First-principles data

| Crystal | Space group | Case | Theory | ω at 50% κ<sub>ph</sub> accumulation [cm-1] | ω at 90% κ<sub>ph</sub> accumulation [cm-1] |
|---|---|---|---|---|---|
| Ga3AlN4 | Pm | at 300 K | r²SCAN | 91 | 188 |
| Zr2Al4C5 | R-3m | at 600 K | r²SCAN | 163 | 383 |
| GaCd<sub>2</sub>AgSe<sub>2</sub>S<sub>2</sub> | Cm | temperature: 300 K | r²SCAN+rVV10 | 28 | 96 |
| double perovskite MnNiSm<sub>2</sub>O<sub>6</sub> | - | temperature: 600 K | r²SCAN+U | 58 | 202 |
| W2Te3Se | Pm | at 600 K | r²SCAN+rVV10 | 43 | 91 |
| Ni<sub>2</sub>V<sub>2</sub>O<sub>7</sub> (nickel pyrovanadate) | P2<sub>1</sub>/c | temperature: 600 K | r²SCAN+U | 68 | 123 |
| HfRhCa<sub>2</sub>O<sub>6</sub> | P2<sub>1</sub>/c | temperature: 600 K | r²SCAN | 65 | 188 |
| orthorhombic lutetium manganite | - | temperature: 300 K | r²SCAN+U | 63 | 394 |
| CrIn<sub>2</sub>S<sub>4</sub> | Imma | temperature: 300 K | r²SCAN | 37 | 107 |
| BaCaO2 | Pnma | at 600 K | r²SCAN | 57 | 289 |
| luzonite-type AlGa<sub>3</sub>As<sub>4</sub> | - | temperature: 600 K | r²SCAN | 53 | 115 |
| Mg2TaVO6 | R3 | at 600 K | r²SCAN+U | 65 | 199 |
| MnAg<sub>2</sub>GeS<sub>4</sub> | I-4 | temperature: 300 K | r²SCAN | 33 | 116 |
| KCuPO<sub>4</sub> (potassium copper phosphate) | Cmce | temperature: 300 K | r²SCAN | 48 | 197 |
| MgMnVP<sub>2</sub>O<sub>8</sub>F<sub>2</sub> | P-1 | temperature: 600 K | r²SCAN+U | 88 | 318 |
| Al5O6(BO3) | Cmc21 | at 600 K | r²SCAN | 90 | 367 |
| In<sub>4</sub>Sc<sub>2</sub>O<sub>9</sub> | P-3c1 | temperature: 300 K | r²SCAN | 64 | 123 |
| ZrCa<sub>2</sub>S<sub>4</sub> | Pbam | temperature: 300 K | r²SCAN | 59 | 186 |
| MoW<sub>3</sub>Se<sub>2</sub>S<sub>6</sub> | P3m1 | temperature: 600 K | r²SCAN+rVV10 | 102 | 147 |
| MoSrN<sub>3</sub> | P1 | temperature: 300 K | r²SCAN | 62 | 163 |
| NbPdCa<sub>2</sub>O<sub>6</sub> | P2<sub>1</sub>/m | temperature: 300 K | r²SCAN | 76 | 232 |
| Y<sub>2</sub>LaCs<sub>3</sub>S<sub>6</sub> | C2/m | temperature: 300 K | r²SCAN+rVV10 | 40 | 123 |
| O3-ScNaO<sub>2</sub> | - | temperature: 600 K | r²SCAN | 141 | 347 |
| Rh<sub>2</sub>Ta | Pnma | temperature: 600 K | r²SCAN | 69 | 164 |